Calculated properties

formula	symmetry	functional	remark	highest polar longitudinal optical phonon frequency [1/cm]
CuZn(OH)3Cl	No. 11	r2SCAN+rVV10 and HSE06	-	3695
chromium zirconium oxide Cr2ZrO8	No. 164	r2SCAN and r2SCAN+rVV10	has imaginary modes	1096
magnesium tungsten oxide MgW2O6	No. 31	r2SCAN+U and HSE06	-	866
CsVO(PO4)	P212121	r2SCAN+U and HSE06	-	1169
KNd2CuS4	Cmcm	r2SCAN	-	326
copper platinum sulfide CuPt2S4	No. 10	r2SCAN	-	365
lead tungsten oxide Pb2WO5	No. 12	r2SCAN	-	946
KLi2(OH)3	No. 11	r2SCAN and r2SCAN+rVV10	-	3746
CoBO3	R-3c	r2SCAN+U	-	1358
copper zinc vanadium oxide CuZnV2O7	No. 5	r2SCAN and HSE06	-	1011
Cs5Nb2S4Br9	No. 71	r2SCAN and r2SCAN+rVV10	-	582
La3BO3N2	Pnma	r2SCAN	-	1191
sodium fluorotitanate (Na2TiF6)	No. 150	r2SCAN	-	679
strontium dioxide (SrO2)	No. 15	r2SCAN	-	411
barium zinc chromium oxide BaZnCr2O8	No. 148	r2SCAN	-	988
BaGa2SiSe6	No. 1	r2SCAN and r2SCAN+rVV10	-	447
Lu2Co(SO4)2(TeO3)2	No. 2	r2SCAN+U and HSE06	-	1216
AlAsS4	No. 23	r2SCAN and r2SCAN+rVV10	-	528
KPrGeSe4	No. 4	r2SCAN and r2SCAN+rVV10	-	317
MnInF3	P-1	r2SCAN+U+rVV10 and HSE06	-	421
BaGeSiS4	No. 11	r2SCAN and r2SCAN+rVV10	-	580
Y3Si6N11	No. 100	r2SCAN	-	1214
calcium zirconium borate (CaZr(BO3)2)	No. 148	r2SCAN	-	1392
CaSnO2S	P4mm	r2SCAN	-	680